{"formula": "Ni3Sn(PO4)4", "sg": "Pm", "case": "(001) surface, ending in O over P, O, 2 O, Ni, Ni, 2 O, O, P, O, O, P, O, 2 O and Sn and, on the other side, ending in O over P, O, 2 O and Ni", "xc": "r2SCAN meta-GGA", "remark": "The electron affinity lies outside the usual range, so it may be wrong", "average surface energy of the two slab faces [J/m2]": 0.85, "tensile surface stress averaged over both faces and all in-plane directions [N/m]": 0.7}
{"formula": "In6MgBa2", "sg": "P-3m1, no. 164", "case": "(10-11) slab, terminated by Mg over 2 In and, on the other side, terminated by 2 In over In", "xc": "r2SCAN meta-GGA", "average surface energy of the two slab faces [J/m2]": 0.63, "tensile surface stress averaged over both faces and all in-plane directions [N/m]": 0.4}